Simulation summary

* hexagonal Fe6ZrP4(10-10) (space group P-6m2, #187), terminated by a half layer of Fe over 2 Fe and, on the other side, terminated by a half layer of Fe over 2 P: r2SCAN meta-GGA mean specific surface energy 1.92 J/m2, half the trace of the mean surface stress tensor (tensile positive) 0.6 N/m
* tetragonal Pb4AgO4Cl(101) (space group P4/n, #85), terminated by Pb over Pb and, on the other side, terminated by Pb over OCl and AgPb: r2SCAN+rVV10 mean specific surface energy 0.50 J/m2, half the trace of the mean surface stress tensor (tensile positive) 0.3 N/m
* Ru2FeSn (space group Fm-3m), (111) surface, ending in Ru over Fe and, on the other side, ending in Sn over Ru: r2SCAN meta-GGA mean specific surface energy 2.43 J/m2, half the trace of the mean surface stress tensor (tensile positive) 3.4 N/m
* tetragonal GaScAg2Se4(101) (space group I-4, #82), terminated by Ag over Se and, on the other side, terminated by Se over Ga: r2SCAN+rVV10 mean specific surface energy 0.45 J/m2, half the trace of the mean surface stress tensor (tensile positive) 0.2 N/m
* monoclinic MoAgBa2O6(20-1) (space group C2/m, #12), terminated by BaO2 over O and, on the other side, terminated by Ag over BaO2: r2SCAN meta-GGA mean specific surface energy 0.70 J/m2, half the trace of the mean surface stress tensor (tensile positive) 0.4 N/m
* hexagonal Ni12Ca2P7(11-20) (space group P-6, #174), terminated by P over Ni (out of NiP) and Ni and, on the other side, terminated by P (out of NiP) over 2 Ni: r2SCAN meta-GGA mean specific surface energy 1.46 J/m2, half the trace of the mean surface stress tensor (tensile positive) 1.1 N/m
* cubic ZrB12(111) (space group Fm-3m, #225), terminated by 3 B over Zr and, on the other side, terminated by 6 B over 3 B: r2SCAN meta-GGA mean specific surface energy 3.00 J/m2, half the trace of the mean surface stress tensor (tensile positive) 1.7 N/m
* trigonal Pd2MgLaGe2(10-10) (space group P-3m1, #164), terminated by LaMg over PdGe and, on the other side, terminated by PdGe over PdGe: r2SCAN meta-GGA mean specific surface energy 1.33 J/m2, half the trace of the mean surface stress tensor (tensile positive) 0.4 N/m
* monoclinic PtNi3Y4(101) (space group Pm, #6), terminated by a half layer of Y over Y, Y, Ni and Pt and, on the other side, terminated by a half layer of Y over Y, Ni and Ni: r2SCAN meta-GGA mean specific surface energy 1.28 J/m2, half the trace of the mean surface stress tensor (tensile positive) 1.1 N/m
* VMn (space group Pm-3m), (111) surface, ending in Mn over V and, on the other side, ending in V over Mn: r2SCAN meta-GGA mean specific surface energy 2.60 J/m2, half the trace of the mean surface stress tensor (tensile positive) 0.2 N/m
* monoclinic Y4La3S8(001) (space group C2/m, #12), terminated by S over La3YS2 and, on the other side, terminated by Y3S4 over S: r2SCAN meta-GGA mean specific surface energy 0.64 J/m2, half the trace of the mean surface stress tensor (tensile positive) 1.1 N/m
* rhombohedral Y8Si3AsTe4(01-12) (space group R-3m, #166), terminated by 2 Y over Si2Te2 and, on the other side, terminated by 2 Y over SiAsTe2: r2SCAN+rVV10 mean specific surface energy 0.82 J/m2, half the trace of the mean surface stress tensor (tensile positive) 1.2 N/m
* LaNiRuB2 (space group I-4m2), (103) surface, ending in Ni over LaB2 and, on the other side, ending in Ru over LaB2: r2SCAN meta-GGA mean specific surface energy 1.71 J/m2, half the trace of the mean surface stress tensor (tensile positive) 0.6 N/m
* rhabdophane-type LaPO4(21-30), terminated by O (out of LaPO6) over O, LaP (out of La2P2O2), O, 3 O (out of LaPO6), O, O, La2P2O (out of La2P2O2) and O and, on the other side, terminated by O (out of La2P2O2) over LaPO3 (out of LaPO6), O, LaPO2 (out of La2P2O2), O, LaPO5 (out of LaPO6) and O: r2SCAN meta-GGA mean specific surface energy 0.65 J/m2, ESS − EV (filled surface states) 0.44 eV, bulk CBM minus lowest unoccupied surface-state energy 0.34 eV, half the trace of the mean surface stress tensor (tensile positive) 1.2 N/m
* triclinic LiNaCO3(001) (space group P1, #1), terminated by Na over Na and O and, on the other side, terminated by Li over Li and O: r2SCAN meta-GGA mean specific surface energy 0.58 J/m2, ESS − EV (filled surface states) 0.38 eV, half the trace of the mean surface stress tensor (tensile positive) 0.6 N/m
* hexagonal Rh2Mg3Sc3(11-20) (space group P-62m, #189), terminated by Mg over 2 Sc and, on the other side, terminated by 2 Mg over 2 Rh: r2SCAN meta-GGA mean specific surface energy 1.26 J/m2, half the trace of the mean surface stress tensor (tensile positive) 0.6 N/m